compound & symmetry & functional & remark & net magnetic moment [μB per formula unit] \\
\hline
Fe2PtNi & I4/mmm & PBEsol & - & 6.38 \\
FeCo$_2$NiB$_2$ & Cm & WC & another spin order may be lower & 3.58 \\
CsNiGaF6 & Imma & r²SCAN+U & - & 0.00 \\
WFeNi$_6$ & P4/mmm & r²SCAN & another spin order may be lower & 5.41 \\
Ni$_{11}$Pt$_{20}$Cu$_4$Au$_4$Zn$_3$ & Cmmm & r²SCAN & the magnetic order is undecided & 15.89 \\
Cu2MoO5 & C2/m & r²SCAN+U+rVV10 & the magnetic order is undecided & 1.00 \\
Al(NH$_3$)PO$_4$ & P3 & r²SCAN+D4 & - & 0.00 \\
TlCd$_3$O(OH)$_4$F$_3$ & P1 & r²SCAN+rVV10 & - & 0.00 \\
Cu$_5$Be$_2$B$_5$Te$_{12}$ & I$\bar{4}$ & r²SCAN+rVV10 & - & 0.00 \\
Ba2YNbO6 & Fm-3m & r²SCAN & - & 0.00 \\
Cs$_2$Mn$_2$C$_{12}$O$_{12}$·2H$_2$O & P2$_1$/c & r²SCAN & - & 0.00 \\
LiInSi$_2$O$_6$ & C2/c & r²SCAN & - & 0.00 \\
LaFeC & C2/m & r²SCAN & - & 0.00 \\
TiCrSb$_2$ & P$\bar{3}$m1 & PBE & doubtful; another spin order may be lower & 1.93 \\
PaICl & C2/m & r²SCAN+rVV10 & - & 0.00 \\
Y4O5 & I4cm & r²SCAN & the magnetic order is undecided & 1.00 \\
BaCu2(PO4)2 & P-1 & r²SCAN & - & 0.00 \\
EuRh$_5$H$_2$ & Cmmm & r²SCAN & - & 5.46 \\
HfPdH & Cmcm & r²SCAN & - & 0.00 \\
Ca2Pd9Hg & P4/mmm & r²SCAN & - & 0.00 \\
BaSrCu$_3$AmO$_7$ & Pmm2 & r²SCAN+U & - & 0.00 \\
Cr2N & P-31m & BLYP & in its own antiferromagnetic order & 0.00 \\
Mn$_5$Ge & Cmmm & LDA & - & 3.21 \\
Al$_{2}$Mn$_{2}$YC & P4/mmm, No. 123 & LDA & other calculations of this phase find no net moment & 1.62 \\